1. KIrF6 (R-3, no. 148), (11-20) facet, outermost layer F, subsurface F, F and KIr, from the bulk band edges: hybrid DFT (HSE06) surface electron affinity 6.76 eV
2. La2Si2O7 (C2/m, no. 12), As substituting for Si (As_Si): r²SCAN with HSE06 band edges zero phonon line (electron capture at charge 0) 3.21 eV, relaxation energy (electron capture at charge 0) 1.78 eV, mean phonon energy (electron capture at charge 0) 66 meV, lower bound on the Huang Rhys factor (electron capture at charge 0) 27.1, classical barrier to nonradiative capture (electron capture at charge 0) 0.28 eV, emission peak if radiative (electron capture at charge 0) 1.42 eV
3. Yb2Ge (Pnma): DFT (r2SCAN) resistivity times mean free path along worst axis 130 ×10⁻¹⁶ Ω m²
4. Ca2Bi2O5 (P21/c, no. 14): DFT (r2SCAN) calculated band gap 2.35 eV
5. Ba2SiS4 (Pnma, no. 62): r²SCAN+rVV10 distance to the next valence band 0.00 eV
6. double perovskite Ba2ScNbO6, at 4 GPa: HSE06+BSE binding energy of the lowest direct exciton 0.505 eV, refractive index at 589 nm with excitons 2.332
7. Ta0.38Ti0.37Ni0.25 glass: DFT (r2SCAN) (remark: a learned potential made the glass; this method failed its lab check) total thermal conductivity (100 K) 1.89 W/(m K), total thermal conductivity (150 K) 2.69 W/(m K), total thermal conductivity (200 K) 3.46 W/(m K), total thermal conductivity (250 K) 4.22 W/(m K), total thermal conductivity (400 K) 6.54 W/(m K), total thermal conductivity (500 K) 8.12 W/(m K)
8. HfSnO4 (I41md, no. 109), at T = 600 K: DFT (r2SCAN) frequency below which heat is carried (50%) 72 cm-1, frequency below which heat is carried (90%) 230 cm-1
9. SiGe (Ge fraction 0.5)–Ge heterointerface on Si0.875Sn0.125(110): HSE06+SOC electron barrier from the first layer into the second 0.092 eV, hole barrier from the first layer into the second -0.481 eV, calculated first layer's gap 0.991 eV, calculated second layer's gap 0.602 eV
10. C14H8N6S2 (P-1, no. 2): r²SCAN+rVV10 electrons per atom (filled shells, S 3p) 3.2, band centre from the valence band top (filled shells, S 3p) -3.91 eV
11. NbAl3 deposited on AlGaAs2 (110): r²SCAN with HSE06 band edges (remark: this method failed its lab check) electron barrier 0.87 eV, hole barrier 0.86 eV
12. CdSn2O2Br2 (C2/m, no. 12): rev-vdW-DF2 volume 22.7 Å³ per atom
13. Tm5Pt3 (P63/mcm, no. 193): DFT (r2SCAN) volume 22.5 Å³ per atom
14. La3MgPd2 (P4/mmm, no. 123): DFT (r2SCAN) permittivity at 633 nm (ε1) -0.35, permittivity at 633 nm (ε2) 15
15. Na5Tb4Si4O16F (I-4), at 300 K: DFT (r2SCAN) median speed (heat carriers) 2.8 km/s
16. KNaAl2O(AsO4)2 (Pnma, no. 62): DFT (r2SCAN) energy above hull 9 meV/atom, cohesive energy 4.94 eV/atom, density 3.53 g/cm³